compound  space group  system  theory  result
InLa2SbO7  No. 74  -  r2SCAN  Pugh's ratio B/G 2.09; longitudinal wave speed c_L 6.35 km/s; transverse speed of sound 3.43 km/s; Debye sound velocity v_D 3.83 km/s; Debye temperature 471 K; amorphous limit of the lattice thermal conductivity 1.3 W/(m·K)
CrPdO4  No. 109  -  HSE06  theoretical E_g 0.68 eV
Bi2O2Te0.25Se0.75  No. 139  configurationally random alloy  HSE06  theoretical band-gap bowing 0.36 eV
LuAc3O6  No. 8  -  r2SCAN  average electronic part of the relative permittivity 4.123; static refractive index n(0) averaged over directions 2.030